First-principles data

- PrRhIn in P-62m: r²SCAN intraband plasma frequency Ω_p 3.4 eV, r.m.s. band velocity at the Fermi level 0.37 ×10⁶ m/s, Fermi-level density of states g(E_F) summed over spin 0.72 per eV per atom, electron–phonon coupling constant λ 0.65, transport e-ph coupling strength (λ_tr) 0.71, λ_tr-weighted median phonon energy 10 meV
- Au2InGa2 in P63/mmc: r²SCAN plasma energy ħω_p along a 7.2 eV, c-axis plasma frequency 5.0 eV
- TaNb2Sn in P42/mmc: PBEsol+SOC intraband plasma frequency Ω_p 3.2 eV, r.m.s. band velocity at the Fermi level 0.24 ×10⁶ m/s, Fermi-level density of states g(E_F) summed over spin 1.24 per eV per atom, electron–phonon coupling constant λ 1.36, transport e-ph coupling strength (λ_tr) 1.39, λ_tr-weighted median phonon energy 13 meV
- HfCo2Si2 in I4/mmm: r²SCAN plasma energy ħω_p along a 3.8 eV, c-axis plasma frequency 5.7 eV
- Zr2Ga in I4/mcm: r²SCAN intraband plasma frequency Ω_p 4.1 eV, r.m.s. band velocity at the Fermi level 0.40 ×10⁶ m/s, ω_log 15 meV, coupling-weighted RMS phonon energy 17 meV, electron-phonon coupling constant λ times mean square phonon energy 150 meV², phonon energy at which the cumulative electron-phonon coupling λ(ω) reaches half its total 15 meV
- Fe3Co4 in I4/mmm: GGA-PBEsol ħω_p (majority spin) 5.5 eV, N(E_F) for majority spin 0.15 per eV per atom, majority-spin electron–phonon coupling constant λ 0.074, transport EPC parameter in the majority spin channel 0.07, Drude plasma energy ħω_p in the minority-spin channel 2.1 eV, N(E_F) for minority spin 0.42 per eV per atom
- dihafnium sulfide (Hf2S) in P-3m1: r²SCAN intraband plasma frequency Ω_p 3.5 eV, r.m.s. band velocity at the Fermi level 0.62 ×10⁶ m/s, Fermi-level density of states g(E_F) summed over spin 0.23 per eV per atom, electron–phonon coupling constant λ 0.21, transport e-ph coupling strength (λ_tr) 0.24, λ_tr-weighted median phonon energy 15 meV
- Bi2AsTe in R-3m: PBEsol+SOC plasma energy ħω_p along a 6.7 eV, c-axis plasma frequency 5.4 eV